r2SCAN run on HfFe4B2 (hafnium iron boride) (P42/mnm) finished: cell volume (Z = 2) = 151.8 Å³, volume per atom = 10.84 Å³
r2SCAN run on CrVO4-type indium orthophosphate finished: cell volume (Z = 4) = 291.8 Å³
PBEsol run on IrCoGe4 (P4/mmm) finished: cell volume = 95.06 Å³, number of atoms in the cell = 6
r2SCAN run on NbPt4 intermetallic (I4/m) finished: cell volume (10 atoms) = 156.2 Å³, volume per atom = 15.62 Å³
r2SCAN run on calcium pyrotantalate (P21) finished: cell volume = 561.9 Å³, number of formula units Z = 4
r2SCAN run on Y8Si5 (yttrium silicide) (I4/mcm) finished: cell volume = 1256 Å³, number of atoms in the cell = 52
r2SCAN run on ordered Al0.5In0.5GaS2Se (P1) finished: cell volume (10 atoms) = 241.0 Å³
PBEsol+D3 run on cubic lanthanum indium oxide finished: cell volume (5 atoms) = 69.14 Å³, volume per atom = 13.83 Å³
r2SCAN+rVV10 run on Ca2Sn3O8 (R-3m) finished: cell volume (hexagonal axes, Z = 3) = 537.8 Å³
RPBE run on WMo intermetallic (Cmmm) finished: cell volume = 64.59 Å³, number of formula units Z = 2
rVV10 run on dirhenium heptoxide (P212121) finished: cell volume (Z = 8) = 1043 Å³
PBEsol+U run on cubic PbTiO3 (Pm-3m) finished: cell volume (5 atoms) = 61.04 Å³, volume per atom = 12.21 Å³
PET-OMAD-S (machine-learned potential) run on Si7C (I-42m) finished: cell volume (16 atoms) = 272.7 Å³
PBEsol run on Mg6SeTe5 (R3) finished: cell volume (hexagonal axes, 36 atoms) = 1153 Å³
PET-MAD-S 1.6 (machine-learned potential) run on Ta3W intermetallic (Immm) finished: cell volume (8 atoms) = 139.8 Å³, volume per atom = 17.47 Å³
r2SCAN+rVV10 run on kesterite ZnAg2GeSe4 finished: cell volume = 390.6 Å³, number of formula units Z = 2